Calculated properties

Within r2SCAN meta-GGA, Ca6 Cu2 N1 (P21/c) is found to have a N_3d(EF) of Ca in states/(eV·Ca atom) of 0.38, a N_3d(EF) of Cu in states/(eV·Cu atom) of 0.030 and a N_2p(EF) of N in states/(eV·N atom) of 0.095. Within r2SCAN meta-GGA, P1 Pd6 Sn2 (P-62m) is found to have a N_4d(EF) of Pd in states/(eV·Pd atom) of 0.12, a N_5s(EF) of Sn in states/(eV·Sn atom) of 0.045, a N_5p(EF) of Sn in states/(eV·Sn atom) of 0.23 and a N_3p(EF) of P in states/(eV·P atom) of 0.21. Within r2SCAN meta-GGA, Ba1 Ge2 Pd9 (I41/amd) is found to have a N_5d(EF) of Ba in states/(eV·Ba atom) of 0.20, a N_4d(EF) of Pd in states/(eV·Pd atom) of 0.25, a N_4s(EF) of Ge in states/(eV·Ge atom) of 0.097 and a N_4p(EF) of Ge in states/(eV·Ge atom) of 0.29. Zn2Ga4Sn (C2/m) was studied in r2SCAN meta-GGA, where its N_3d(EF) of Zn in states/(eV·Zn atom) equals 0.010, its N_4s(EF) of Ga in states/(eV·Ga atom) equals 0.079, its N_4p(EF) of Ga in states/(eV·Ga atom) equals 0.27, its N_5s(EF) of Sn in states/(eV·Sn atom) equals 0.060 and its N_5p(EF) of Sn in states/(eV·Sn atom) equals 0.31.